Simulation summary

Formula & Space group & System & Method & Remark & Result \\
\hline
anorthite (Al2CaO8Si2) & P-1, #2 & - & r²SCAN & - & stiffness coefficient c24 -3.0 GPa; stiffness coefficient c25 4.0 GPa; stiffness coefficient c26 -1.5 GPa; stiffness coefficient c34 -13.1 GPa; stiffness coefficient c35 15.1 GPa; stiffness coefficient c36 -11.7 GPa \\
glassy Zr25.6Al4.4Si4.1O65.9 & - & - & r2SCAN+rVV10 & a learned potential made the glass; this method failed its lab check; its conductivities tend to be low & thermal conductivity at 600 K from Allen-Feldman theory 1.16 W/(m·K) \\
bismuth indate (010)/AlInAs2(100) [zincblende (110)] heterostructure & - & - & r2SCAN+rVV10 with HSE06 band edges & - & VBO (BiInO3 − AlInAs2) -1.85 eV; CBO (BiInO3 − AlInAs2) 0.588 eV \\
Ac3Cu2AlO9 & P-3m1 & - & r²SCAN & - & splitting between the top valence band and the next same-spin band 0.00 eV \\
alpha-ThSi2-type LaSi2 & I41/amd, #141 & - & r²SCAN & - & ρ_ph(300 K) along the most conductive axis 21.72 μΩ·cm \\
brannerite-type MgV2O6 & C2/m & interstitial O, in the growth that favours it most & r2SCAN with HSE06 band edges & - & defect formation energy at the valence band maximum (q = +4) -0.57 eV; defect formation energy at the valence band maximum (q = +3) -0.83 eV; defect formation energy at the valence band maximum (q = +1) 1.20 eV; defect formation energy at the valence band maximum (q = 0) 2.69 eV; defect formation energy at the valence band maximum (q = -1) 6.02 eV; defect formation energy at the valence band maximum (q = -2) 8.47 eV \\
Mg2Pt & I4/mcm & (101) surface, ending in Mg over Pt & r²SCAN & - & surface energy σ 1.2 J m-2 \\
GaRhY & Pnma, #62 & - & r²SCAN & - & unscreened plasma energy ħω_pl 3.7 eV; Fermi velocity v_F (rms) 0.41 ×10⁶ m/s; D(E_F) including both spins 0.58 per eV per atom; EPC constant λ 0.58; transport electron-phonon coupling constant 0.58; phonon energy at which the cumulative transport electron-phonon coupling reaches half its total 12 meV \\
crystalline Mo3ZrN4 on amorphous ZrO2 & - & - & r2SCAN with HSE06 band edges & a learned potential made the glass; doubtful & E_F − E_v at the interface 4.275 eV \\
3C-GaP & - & vacant phosphorus site (Va_P) & HSE & v_P can rearrange into a lower defect & metastable E(-1/0) - E_VBM 1.00 eV; metastable E_CBM - E(-1/0) 1.24 eV; metastable E(-2/-1) - E_VBM 2.12 eV; metastable E_CBM - E(-2/-1) 0.12 eV \\
Br8CsIn2Tl & I-4, #82 & - & r2SCAN+rVV10 & - & splitting of the top two valence bands 0.00 eV \\
CuO5SrTe & C2/c, #15 & - & r2SCAN shifted to the HSE06 gap & - & 589 nm refractive index along an indicatrix axis inclined at 5° to a 1.95; refractive index at 589 nm nearly normal to the ab plane 2.00; refractive index n_b at 589 nm 2.11 \\
C24H16 & P21 & at 2 GPa & HISS & - & conduction-band effective mass 2.09 m0 \\
Co2CsP2 & I4/mmm, #139 & - & HSE & - & mean density of states in a window of roughly ±0.2 eV centred on E_F 0.188 states/eV per atom \\
filled skutterudite PrRu4Sb12 & - & inner-shell 3d5/2 electrons of Sb atoms & HSE & - & binding energy E_B (E_F = 0) 524.58 eV \\
GaRh4Sn3Sr2 & P-4m2, #115 & - & r²SCAN & metallic, and in good metals electrons carry most of the heat & Pugh ratio (K/G) 3.35; longitudinal wave speed c_L 4.24 km/s; shear wave velocity 1.96 km/s; average sound speed v_avg 2.21 km/s; Debye temperature (Θ_D) 236 K; minimum lattice thermal conductivity 0.59 W/(m·K) \\